Ag3NaBr3I (P4/mmm) was studied in vdW-DF-cx (remark: doubtful: the cell and its end members may not have kept one structure), where its mixing energy relative to Na4Br3I and Ag4Br3I in the Pm-3m structure equals 15.22 meV/atom.